DFT results

Ba2PdLi3Ga4 [P-4m2] by r2SCAN+SOC -> conventional cell volume 232.0 Å³, number of atoms in the cell 10
AgCu₁₀Pt [I4/mmm] by DFT-r2SCAN -> unit cell volume 295.0 Å³, number of atoms in the cell 24, volume per atom 12.29 Å³
β-indium sesquiselenide [R3̄m] by r2SCAN+rVV10 -> unit-cell volume (hexagonal axes, Z = 3) 381.3 Å³, volume per atom 25.42 Å³
CoFeMnNi₉ [P4mm] by SCAN -> volume of the conventional unit cell 128.8 Å³, number of atoms in the cell 12
PbSnTe₃Zn [Imm2] by PET-OMat-S (machine-learned potential) -> cell volume 372.4 Å³, number of atoms in the cell 12
Ti8VGa2 [Immm] by DFT-r2SCAN -> conventional cell volume 363.9 Å³, number of atoms in the cell 22
BiInNi [F4̄3m] by BLYP -> unit-cell volume 284.4 Å³, number of formula units Z 4
AlInGa2O6 [P-3m1] by vdW-DF -> cell volume 115.5 Å³, number of atoms in the cell 10
Lu₂O₃ (lutetium(III) oxide) [R3̄c] by DFT-PBEsol -> unit-cell volume (hexagonal axes) 402.7 Å³, number of formula units Z 6
Zn2SiGeAs4 [I-4] by DFT-PBEsol -> cell volume V 349.1 Å³, number of atoms in the cell 16
Al₂BaO₇Sb₂ [R32] by DFT-r2SCAN -> unit-cell volume (hexagonal axes, Z = 3) 620.3 Å³, volume per atom 17.23 Å³
CuLa₂ScSe₅ [Cmc2₁] by DFT-r2SCAN -> conventional cell volume 864.0 Å³, number of formula units Z 4
hexagonal germanium oxide by PET-MAD-S 1.6 (machine-learned potential) -> volume of the unit cell 123.2 Å³, number of atoms in the cell 9
CaMnP₂O₇ (calcium manganese diphosphate) [P2₁/c] by r2SCAN+U -> unit-cell volume (Z = 4) 535.5 Å³
CV₆Zn₂ [I4/mmm] by vdW-DF3-opt1 -> volume of the unit cell (Z = 2) 223.7 Å³
δ′-dititanium nitride [I4₁/amd] by DFT-r2SCAN -> unit cell volume 150.9 Å³, number of formula units Z 4